Computed values

TaIr7 (Fm-3m) was studied in OFR2, where its unit cell volume equals 462.2 Å³ and its number of formula units Z equals 4.

Ti4Ga3 (P6/mmm, #191) was studied in SCAN, where its unit cell volume equals 107.9 Å³ and its number of atoms in the cell equals 7.

Within r²SCAN, YCoC2 (Amm2, #38) is found to have a unit cell volume (Z = 2) of 95.44 Å³.

SnIr8Si13S11 (P1, #1) was studied in r²SCAN, where its unit cell volume equals 555.4 Å³, its number of atoms in the cell equals 33 and its volume per atom equals 16.83 Å³.